Calculated properties

We ran r2SCAN and HSE06 on monoclinic barium copper niobate (space group C2/m, no. 12) and found that its max. polar LO freq. is 789 cm-1.
When the Ce_Zn defect in wurtzite zinc(II) oxide is calculated with r2SCAN with HSE06 band edges (remark: further charges may be stable), the ε(2+/+) − Ev is 1.66 eV and the Ec − ε(2+/+) is 0.87 eV.
We ran GFN1-xTB (tight binding) on trigonal As1 In6 P5 (space group P31m, no. 157) (under +3% shear between [11-20] and [1-100]) and found that its E_strain is 1.749 meV/atom and its tangential stress is 0.715 GPa.
When hexagonal K1 Sn2 (space group P6_3/mmc, no. 194) is calculated with r2SCAN, the 3p orbital population per K atom (occupied states) is 6.0, the K 3p-band center vs. EF (occupied states) is -15.08 eV, the 5s orbital population per Sn atom (occupied states) is 1.6, the Sn 5s-band center vs. EF (occupied states) is -6.75 eV, the 5p orbital population per Sn atom (occupied states) is 2.7 and the Sn 5p-band center vs. EF (occupied states) is -2.48 eV.
When tetragonal Co3 Fe2 Mn1 (space group P4/mmm, no. 123) is calculated with r2SCAN, the maximum magnetic moment on an individual atom is 3.34 Bohr magnetons, the volume magnetization μ0M is 2.36 T, the absolute spin polarisation at the Fermi level is 78 % and the energy of the lowest non-ferromagnetic order relative to the ferromagnetic state is 183 meV per magnetic atom.
We ran r2SCAN on the tetragonal Li2 Si1 Sr1 Te4 (310) surface (space group I-42m, no. 121) and found that its specific surface energy is 0.4 J/m^2.
When NaCl-type lanthanum monoselenide is calculated with r2SCAN+rVV10, the calculated band-gap energy is 0.0 eV. Measurements on it find a band gap of 0 eV (NaCl type, a metal, no gap).
We ran r2SCAN+rVV10 on orthorhombic Ag2 Ba1 Hf1 Se4 (space group I222, no. 23) and found that its energy above the ground-state hull is 91 meV/atom, its atomization energy per atom is 4.43 eV atom⁻¹, its crystallographic density Dx is 6.36 g/cm³ and its SOC-corrected formation energy is -1.168 eV atom⁻¹.
When orthorhombic Au1 In1 Sr1 (space group Pnma, no. 62) is calculated with r2SCAN, the formation energy from the elements is -0.7 eV atom⁻¹.
When LaBiIn2Te4 (space group P2/m) is calculated with r2SCAN+rVV10, the shear modulus of elasticity is 18.0 GPa, the E-modulus is 45.3 GPa, the Poisson's ratio is 0.26, the crystallographic density Dx is 6.47 g/cm³, the bulk modulus is 31.2 GPa and the universal anisotropy index A^U is 3.8.
We ran r2SCAN on monoclinic Ni5 Ti6 Zn1 (space group C2/m, no. 12) and found that its plasma frequency ωp is 2.86 eV, its square root of the mean-square Fermi velocity is 2.42 ×10⁵ m/s, its product of electrical resistivity ρ and carrier mean free path λ is 16.5 ×10⁻¹⁶ Ω m², its minimum unscreened plasma frequency is 2.19 eV, its plasma frequency along the direction where it is highest is 3.59 eV and its product of bulk resistivity and mean free path (ρ0λ) along the optimal axis is 11.7 ×10⁻¹⁶ Ω m².
We ran HSE06 on trigonal Ba6 Li1 S6 Sc1 Te4 (space group P-3, no. 147) and found that its calculated band-gap energy is 0.6 eV.
When hexagonal As1 K1 Pb1 (space group P6_3mc, no. 186) is calculated with HSE06, the calculated smallest valence-to-conduction band separation at the same k-point is 0.86 eV, the calculated Eg^SOC is 0.42 eV and the calculated Eg^dir (with SOC) is 0.49 eV.
When trigonal Cl6 Li1 Mn1 Na1 (space group P312, no. 149) is calculated with r2SCAN + spin-orbit coupling, the spin magnetization is 0.17 T.
We ran HSE06 on the V_Cd defect in monoclinic ordered Mg0.5Cd0.5Te (space group Cm, no. 8) (crystallographic site 2a located at 0.75, 0, 0.25) (remark: further charges may be stable) and found that its ε(2+/0) − Ev is 0.56 eV, its Ec − ε(2+/0) is 1.83 eV, its acceptor ionization energy (0/-) is 0.74 eV, its Ec − ε(0/-) is 1.65 eV, its ε(-/2-) − Ev is 0.83 eV and its Ec − ε(-/2-) is 1.56 eV.
When tetragonal Fe1 Ni4 Zn5 (space group P4/mmm, no. 123) is calculated with r2SCAN, the DOS(EF) is 0.35 per eV per atom.